We ran r²SCAN on Cu2 Hf2 Zn1 (space group P4/mbm, no. 127) and found that its electric field gradient Vzz at Hf is -17.8 ×10²¹ V/m², its η of the EFG at Hf is 0.83, its Hf quadrupolar coupling magnitude is 1447 MHz, its position of the highest-frequency peak in the hafnium NQR spectrum is 287 MHz, its electric field gradient Vzz at Cu is -2.19 ×10²¹ V/m² and its η of the EFG at Cu is 0.23.